MgNiCo5O12 [P1]
functional: r2SCAN+U+rVV10 shifted to the HSE06 gap
calculated onset energy in excess of the band gap Eg: 0.07 eV
direct-transition absorption onset at α = 10 × 10⁴ cm⁻¹: 2.70 eV
589 nm absorption coefficient due to k-conserving transitions: 0.00 per μm
η_max of an ideal 0.5 μm thick solar cell (direct transitions only): 12.3 %

Ba4SeTe3 [Pmmm]
functional: r²SCAN
theoretical density: 4.969 g/cm³
mean NN distance: 3.443 Å
a-axis length: 4.913 Å
lattice parameter b: 6.976 Å
unit-cell parameter c: 9.859 Å
mean bond length between the Ba site and its 6 nearest neighbours: 3.483 Å